| Crystal | Space group | Method | Remark | Result |
|---|---|---|---|---|
| Sr2AuN | Cmcm | r²SCAN + SOC | The undoped crystal's own electrons and holes change the coefficient by 10 μV/K or more up to 10²⁰ per cm³ at 300 K, up to 10²⁰ at 600 K and up to 10²¹ at 900 K, and the second set's often at heavier doping and lower temperature too. Those values, of which some even have their sign reversed, hang on the gap, and on giving electrons and holes the same relaxation time. r2SCAN can close a real gap | undoped Seebeck coefficient (a, 300 K) -77 μV/K; undoped Seebeck coefficient (a, 600 K) -104 μV/K; undoped Seebeck coefficient (a, 900 K) -110 μV/K; undoped Seebeck coefficient (b, 300 K) -61 μV/K; undoped Seebeck coefficient (b, 600 K) -16 μV/K |
| Ca2SnTe3 | Immm | HSE06 + SOC | - | undoped Seebeck coefficient (900 K) -313 μV/K |
| HgCdTe2 | P3m1 | HSE06 + SOC | - | undoped Seebeck coefficient (a, 300 K) -453 μV/K; undoped Seebeck coefficient (a, 600 K) -242 μV/K; undoped Seebeck coefficient (a, 900 K) -169 μV/K; undoped Seebeck coefficient (c, 300 K) -525 μV/K; undoped Seebeck coefficient (c, 600 K) -258 μV/K; undoped Seebeck coefficient (c, 900 K) -177 μV/K |
| Ba2Ca3Bi4 | P21/c | r²SCAN + SOC | The undoped crystal's own electrons and holes change the coefficient by 10 μV/K or more up to 10¹⁸ per cm³ at 300 K, up to 10¹⁹ at 600 K and up to 10²⁰ at 900 K, and the second set's often at heavier doping and lower temperature too. Those values hang on the gap, and on giving electrons and holes the same relaxation time. r2SCAN usually makes a gap too narrow. HSE06 gives these bands a gap of 0.31 eV | undoped Seebeck coefficient (best conducting, 300 K) 147 μV/K; undoped Seebeck coefficient (best conducting, 600 K) 275 μV/K; undoped Seebeck coefficient (best conducting, 900 K) 205 μV/K; undoped Seebeck coefficient (second, 300 K) 408 μV/K; undoped Seebeck coefficient (second, 600 K) 144 μV/K; undoped Seebeck coefficient (second, 900 K) 107 μV/K |